Calculated properties

DFT-PBEsol gives 4H-germanium (Ge) (started as P63/mmc) a minimum optical phonon frequency ω_min at the Γ point (imaginary modes negative) of 38.33 cm-1, an α_V/3 (300 K) of 5.861 10⁻⁶/K, a CTE perpendicular to c at room temperature of 5.649 10⁻⁶/K, a c-axis coefficient of thermal expansion (CTE) at room temperature of 6.285 10⁻⁶/K, a thermodynamic Grüneisen parameter γ_th at room temperature of 0.712 and a C_p(300 K) of 23.20 J/(mol K). Measurements on Ge (Fd-3m) find a Grüneisen parameter of 0.8 (298 K). Measurements on Ge (diamond cubic, Fd-3m) find a linear thermal expansion coefficient of 6 10⁻⁶/K (300 K) and a heat capacity of 22.2 J/(mol K) (293 K). Measurements on Ge (diamond, Fd-3m) find a linear thermal expansion coefficient of 5.8 10⁻⁶/K and a linear thermal expansion coefficient of 5.75 10⁻⁶/K.

PET-OMAD, quasi-harmonic to first order, at constant pressure (on a structure that the potential relaxed and DFT didn't) predicts that zircon-type tantalum borate (TaBO4) has a molar heat capacity C_p at room temperature using a machine-learning force field of 91.8 J/(mol K).